{"formula": "LiAsSe₂", "sg": "Cc, monoclinic", "xc": "r2SCAN", "high-frequency dielectric constant ε_∞": 9.40, "lattice contribution to the static dielectric constant": 5.92, "index of refraction (n)": 3.07, "optical birefringence": 0.656, "reflectivity below the band gap": 0.258, "α_e [Å³ per formula unit]": 16.0}
{"formula": "TlBiSe₂", "sg": "R3̄m, rhombohedral", "xc": "r2SCAN and r2SCAN+rVV10", "high-frequency dielectric constant ε_∞": 16.6, "lattice contribution to the static dielectric constant": 68.3, "index of refraction (n)": 4.08, "optical birefringence": 0.105, "reflectivity below the band gap": 0.367, "α_e [Å³ per formula unit]": 23.6}
{"formula": "CaAl₂Se₂S₂", "sg": "Cccm, orthorhombic", "xc": "HSE06", "high-frequency dielectric constant ε_∞": 4.81, "index of refraction (n)": 2.19, "optical birefringence": 0.180, "reflectivity below the band gap": 0.139, "α_e [Å³ per formula unit]": 22.2}
{"formula": "paramelaconite (Cu₄O₃)", "xc": "PBEsol+U", "high-frequency dielectric constant ε_∞": 7.07, "lattice contribution to the static dielectric constant": 1.48, "index of refraction (n)": 2.66, "optical birefringence": 0.086, "reflectivity below the band gap": 0.206, "α_e [Å³ per formula unit]": 13.3}
{"formula": "KLaFe(CN)₆", "sg": "P3̄1c, trigonal", "xc": "r2SCAN", "high-frequency dielectric constant ε_∞": 2.98, "lattice contribution to the static dielectric constant": 3.05, "index of refraction (n)": 1.73, "optical birefringence": 0.012, "reflectivity below the band gap": 0.071, "α_e [Å³ per formula unit]": 26.0}
{"formula": "BaYAgTe₃", "sg": "Cmcm, orthorhombic", "xc": "HSE06", "high-frequency dielectric constant ε_∞": 7.53, "index of refraction (n)": 2.74, "optical birefringence": 0.129, "reflectivity below the band gap": 0.217, "α_e [Å³ per formula unit]": 31.5}
{"formula": "Nd₂O₃", "sg": "Ia3̄, cubic", "experiment": "refractive index = 1.93 (at 589 nm, cation coordination 6, mean if anisotropic)", "xc": "r2SCAN", "high-frequency dielectric constant ε_∞": 3.98, "index of refraction (n)": 1.99, "optical birefringence": 0.000, "reflectivity below the band gap": 0.110, "α_e [Å³ per formula unit]": 10.3}
{"formula": "3R-MoSeS", "sg": "R3m", "xc": "r2SCAN and r2SCAN+rVV10", "high-frequency dielectric constant ε_∞": 12.6, "lattice contribution to the static dielectric constant": 0.23, "index of refraction (n)": 3.55, "optical birefringence": 1.409, "reflectivity below the band gap": 0.314, "α_e [Å³ per formula unit]": 10.9}
{"formula": "RaLaGaTiO₆", "sg": "R3, rhombohedral", "xc": "r2SCANh", "high-frequency dielectric constant ε_∞": 4.86, "lowest zone-center optical phonon frequency [1/cm]": -27, "highest zone-centre phonon wavenumber with the longitudinal-optical (LO) correction [1/cm]": 742}
{"formula": "Ba₂GeTe₂S₂", "sg": "P2₁/m, monoclinic", "xc": "r2SCAN and r2SCAN+rVV10", "high-frequency dielectric constant ε_∞": 5.97, "lattice contribution to the static dielectric constant": 5.37, "index of refraction (n)": 2.44, "optical birefringence": 0.182, "reflectivity below the band gap": 0.176, "α_e [Å³ per formula unit]": 33.2}
{"formula": "Hg₃BeTe₄", "sg": "P4̄3m, cubic", "xc": "r2SCAN", "high-frequency dielectric constant ε_∞": 11.57}
{"formula": "Sr₆YFe(BO₃)₆", "sg": "R3̄, rhombohedral", "xc": "HSE06", "high-frequency dielectric constant ε_∞": 3.07, "index of refraction (n)": 1.75, "optical birefringence": 0.032, "reflectivity below the band gap": 0.075, "α_e [Å³ per formula unit]": 38.5}
{"formula": "WMo₂Se₂S₄", "sg": "P3m1, trigonal", "xc": "HSE06", "high-frequency dielectric constant ε_∞": 11.0, "index of refraction (n)": 3.31, "optical birefringence": 1.488, "reflectivity below the band gap": 0.287, "α_e [Å³ per formula unit]": 32.2}
{"formula": "LuYO₃", "sg": "C2, monoclinic", "xc": "r2SCAN", "high-frequency dielectric constant ε_∞": 3.81, "lattice contribution to the static dielectric constant": 8.99, "index of refraction (n)": 1.95, "optical birefringence": 0.002, "reflectivity below the band gap": 0.104, "α_e [Å³ per formula unit]": 8.31}
{"formula": "Ba₂Cu₂TeSF₂", "sg": "P4mm, tetragonal", "xc": "HSE06", "high-frequency dielectric constant ε_∞": 5.15, "index of refraction (n)": 2.27, "optical birefringence": 0.342, "reflectivity below the band gap": 0.151, "α_e [Å³ per formula unit]": 23.3}
{"formula": "MgCdTeSe", "sg": "Cc", "xc": "HSE06", "high-frequency dielectric constant ε_∞": 5.52, "index of refraction (n)": 2.35, "optical birefringence": 0.006, "reflectivity below the band gap": 0.162, "α_e [Å³ per formula unit]": 17.4}
{"formula": "ZnMnAl₄Se₈", "sg": "P4̄, tetragonal", "xc": "r2SCAN+rVV10 and HSE06", "high-frequency dielectric constant ε_∞": 5.49, "lattice contribution to the static dielectric constant": 2.50, "index of refraction (n)": 2.34, "optical birefringence": 0.006, "reflectivity below the band gap": 0.162, "α_e [Å³ per formula unit]": 48.5}
{"formula": "KNa₂AlF₆", "sg": "R3, rhombohedral", "xc": "r2SCAN", "high-frequency dielectric constant ε_∞": 1.88, "lowest zone-center optical phonon frequency [1/cm]": 56, "highest zone-centre phonon wavenumber with the longitudinal-optical (LO) correction [1/cm]": 670, "mean polar phonon frequency [1/cm]": 144}
{"formula": "AgVF₆", "sg": "P4₂/mcm, tetragonal", "xc": "r2SCAN", "remark": "has imaginary modes", "high-frequency dielectric constant ε_∞": 4.02, "index of refraction (n)": 2.00, "optical birefringence": 0.030, "reflectivity below the band gap": 0.112, "α_e [Å³ per formula unit]": 12.5, "highest polar longitudinal optical phonon frequency [1/cm]": 729}
{"formula": "CoSb2O6", "sg": "P-31m", "xc": "r2SCAN+U and HSE06", "high-frequency dielectric constant ε_∞": 3.85, "lattice contribution to the static dielectric constant": 6.36, "index of refraction (n)": 1.96, "optical birefringence": 0.159, "reflectivity below the band gap": 0.105, "α_e [Å³ per formula unit]": 12.2}
{"formula": "Ba₃SrF₈", "sg": "I4/mmm, tetragonal", "xc": "r2SCAN", "high-frequency dielectric constant ε_∞": 2.25, "lattice contribution to the static dielectric constant": 5.28, "index of refraction (n)": 1.50, "optical birefringence": 0.000, "reflectivity below the band gap": 0.040, "α_e [Å³ per formula unit]": 15.9}
{"formula": "Al₂Si₄O₁₀(O₂)", "sg": "P1̄, triclinic", "xc": "HSE06", "high-frequency dielectric constant ε_∞": 2.38, "index of refraction (n)": 1.54, "optical birefringence": 0.016, "reflectivity below the band gap": 0.045, "α_e [Å³ per formula unit]": 16.1}
{"formula": "Hf3TiO8", "sg": "I-42m", "xc": "r2SCAN", "high-frequency dielectric constant ε_∞": 5.00, "lattice contribution to the static dielectric constant": 37.9, "index of refraction (n)": 2.24, "optical birefringence": 0.130, "reflectivity below the band gap": 0.146, "α_e [Å³ per formula unit]": 17.8}
{"formula": "LiAlAs₂O₇", "sg": "C2, monoclinic", "xc": "HSE06", "high-frequency dielectric constant ε_∞": 2.98, "index of refraction (n)": 1.73, "optical birefringence": 0.019, "reflectivity below the band gap": 0.071, "α_e [Å³ per formula unit]": 11.3}
{"formula": "MnB₂O₄", "sg": "C2/c, monoclinic", "xc": "HSE06", "high-frequency dielectric constant ε_∞": 3.19, "index of refraction (n)": 1.79, "optical birefringence": 0.027, "reflectivity below the band gap": 0.080, "α_e [Å³ per formula unit]": 5.95}
{"formula": "Gd₅Y₃O₁₂", "sg": "I2₁2₁2₁, orthorhombic", "xc": "r2SCAN and HSE06", "high-frequency dielectric constant ε_∞": 3.62, "lattice contribution to the static dielectric constant": 9.82, "index of refraction (n)": 1.90, "optical birefringence": 0.000, "reflectivity below the band gap": 0.097, "α_e [Å³ per formula unit]": 34.4}
{"formula": "Bi6ZnO8(SO4)2", "sg": "C2", "xc": "HSE06", "high-frequency dielectric constant ε_∞": 4.13, "index of refraction (n)": 2.03, "optical birefringence": 0.166, "reflectivity below the band gap": 0.116, "α_e [Å³ per formula unit]": 44.0}
{"formula": "AgPSe₃F₆", "sg": "C2/m, monoclinic", "xc": "r2SCAN and r2SCAN+rVV10", "high-frequency dielectric constant ε_∞": 3.55, "lattice contribution to the static dielectric constant": 3.73, "index of refraction (n)": 1.88, "optical birefringence": 0.220, "reflectivity below the band gap": 0.094, "α_e [Å³ per formula unit]": 19.5}
{"formula": "Ni3Cr2O8", "sg": "C2221", "xc": "HSE06", "high-frequency dielectric constant ε_∞": 5.60, "index of refraction (n)": 2.37, "optical birefringence": 0.070, "reflectivity below the band gap": 0.165, "α_e [Å³ per formula unit]": 19.7}
{"formula": "Ca₃MgO₄", "sg": "P4/mmm, tetragonal", "xc": "r2SCAN", "remark": "has imaginary modes", "high-frequency dielectric constant ε_∞": 3.47, "index of refraction (n)": 1.86, "optical birefringence": 0.009, "reflectivity below the band gap": 0.091, "α_e [Å³ per formula unit]": 11.1, "highest polar longitudinal optical phonon frequency [1/cm]": 677}
{"formula": "Bi₂FeGaO₆", "sg": "Cm, monoclinic", "xc": "r2SCAN+U and HSE06", "remark": "has imaginary modes", "high-frequency dielectric constant ε_∞": 5.22, "index of refraction (n)": 2.29, "optical birefringence": 0.180, "reflectivity below the band gap": 0.153, "α_e [Å³ per formula unit]": 18.6, "highest polar longitudinal optical phonon frequency [1/cm]": 704}
{"formula": "TaSeO₅", "sg": "P1, triclinic", "xc": "r2SCAN", "high-frequency dielectric constant ε_∞": 3.53, "lattice contribution to the static dielectric constant": 10.8, "index of refraction (n)": 1.88, "optical birefringence": 0.082, "reflectivity below the band gap": 0.093, "α_e [Å³ per formula unit]": 11.8}